crystal  symmetry  system  method  remark  result  lab value
sillimanite (Al2SiO5)  -  -  r2SCAN meta-GGA  -  ΔE(VB1–VB2) 0.00 eV  -
orthorhombic Zr3Rh2Ir  Cmmm  -  r2SCAN meta-GGA  -  interband ε_2 at 0.5 eV 70; interband ε_2 at 0.75 eV 33; interband ε_2 at 1 eV 24; interband ε_2 at 1.25 eV 18; interband ε_2 at 1.5 eV 12; interband ε_2 at 2 eV 9.0  -
monoclinic SrSi7N10  Pc  -  HSE06 hybrid DFT  -  computed minimum direct band gap 5.58 eV; computed band-gap energy (incl. SOC) 5.35 eV  -
orthorhombic Cs2PdIrO4  Amm2  -  r2SCAN shifted to the HSE06 gap  -  refractive index n_a at 589 nm 2.71; n_b(589 nm) 1.72; refractive index along the c axis at 589 nm 1.99  -
tetragonal In12Bi3Sb  P4/mmm  -  r2SCAN+rVV10  -  In 5s projected DOS at the Fermi level (states/eV per In atom) 0.16; In 5p projected DOS at the Fermi level (states/eV per In atom) 0.24; Bi 6s projected DOS at the Fermi level (states/eV per Bi atom) 0.039; Bi 6p projected DOS at the Fermi level (states/eV per Bi atom) 0.60; Sb 5s projected DOS at the Fermi level (states/eV per Sb atom) 0.048; Sb 5p projected DOS at the Fermi level (states/eV per Sb atom) 0.60  -
triclinic C16H11IO  P1  -  DFT-LDA  -  hole effective mass m_h* harmonically averaged over directions 2.491 mₑ  -
rhombohedral VPt2Al3  R-3m  -  r2SCAN meta-GGA  the magnetic order is undecided  site magnetic moment (max.) 2.14 Bohr magnetons; volume magnetization μ_0M 0.12 T; magnitude of the spin polarisation of the Fermi-level density of states 42 %; E(lowest non-FM order) − E(FM) 0.0 meV per magnetic atom  -
tetragonal molybdenum disulfide (MoS2)  P4_2/mnm  -  r2SCAN meta-GGA  -  electronic density of states near the Fermi level (within about 0.2 eV) 0.603 states/eV per atom  -
SnGeS4  P-42c  -  TASK  -  hole effective mass m_h* harmonically averaged over directions 1.996 mₑ  -
orthorhombic CoAsO4  Pnc2  -  evGW0@PBEsol  -  computed bandgap energy 1.97 eV  -
monoclinic K4H2ClBr  P2/m  at 6 GPa  r2SCAN meta-GGA  -  lowest zone-centre optic mode frequency (negative when imaginary) 45.72 cm⁻¹; average high-frequency dielectric constant 2.679; zero-frequency electronic refractive index (directional average) 1.637  -
hexagonal Ti6GaSb2  P-62m  -  r2SCAN meta-GGA  -  Re(ε) at 633 nm 0.18; imaginary part of the dielectric function at 633 nm 16  -
In2Ga2N3Sb  R3m  -  PET-OMat-S (machine-learned potential)  -  lowest zone-centre optic mode frequency (negative when imaginary) 48.07 cm⁻¹  -
CsKSiO3  P-1  -  r2SCAN shifted to the HSE06 gap  -  direct absorption edge (α = 1 μm⁻¹) 6.66 eV; computed absorption edge offset above E_g 1.04 eV; direct absorption edge (α = 10 μm⁻¹) 7.24 eV; α_direct at λ = 589 nm 0.00 per μm; ideal PCE at 0.5 μm absorber thickness (direct transitions only) 0.0 %  -
CuZn2AlTe4  I-42m  -  r2SCAN + SOC  -  relaxation-time-normalized electrical conductivity of the undoped crystal at 900 K 0.00036 ×10¹⁸ per Ω m s  -
BaY2Se4  Pnma  -  r2SCAN+rVV10  -  E_above_hull 0.0 meV/atom; cohesive energy per atom 5.43 eV per atom; ρ 5.21 g cm⁻³  density 5.23 g/cm³ (CaFe2O4 type, pycnometric)
2D heterostructure MoTeSe/HfSe2  -  -  r2SCAN+rVV10  -  E_b 15.5 meV/Å²; interlayer distance 3.48 Å; interfacial dipole step ΔV -0.0234 eV  -
Re(0001)/Zr-ended SrZrO3(101) (orthorhombic perovskite structure)  -  -  r2SCAN+rVV10 with HSE06 band edges  -  φ_Bn 1.98 eV  -
tetragonal ZrPd5Ga2  I4/mmm  -  r2SCAN meta-GGA  -  magnitude of e²qQ/h at the Ga site 13.9 MHz; highest Ga NQR frequency 6.94 MHz  -
V14WFe  Cmmm  -  r2SCAN meta-GGA  -  plasma frequency 5.21 eV; Fermi-surface rms average of v_F 3.30 ×10⁵ m/s; ρ_0 × λ 6.70 ×10⁻¹⁶ Ω m²; lowest Drude plasma frequency 4.28 eV; ω_p,max 6.21 eV; product of bulk resistivity and mean free path (ρ_0λ) along the optimal axis 4.69 ×10⁻¹⁶ Ω m²  -
orthorhombic Pd3Sn  Pmmn  -  r2SCAN meta-GGA  -  Re(ε) at 633 nm -6.4; imaginary part of the dielectric function at 633 nm 15  -
La2Rh2Pd4B  P4/mmm  -  r2SCAN meta-GGA  -  ρλ product along the least favorable axis 53.2 ×10⁻¹⁶ Ω m²  -
orthorhombic BaZnS2  Pnma  -  r2SCAN and r2SCAN+rVV10  -  ε_inf 4.84; vibrational part of the static dielectric constant 6.45; refractive index 2.20; linear birefringence 0.075; normal-incidence reflectance below the band gap 0.141; electronic polarizability 13.8 Å³ per formula unit  -
rhombohedral TlPuTe2  R-3m  -  r2SCAN+rVV10  -  C11 53.4 GPa; C12 19.6 GPa; C13 26.0 GPa; C33 50.3 GPa; C44 26.6 GPa; C14 12.7 GPa  -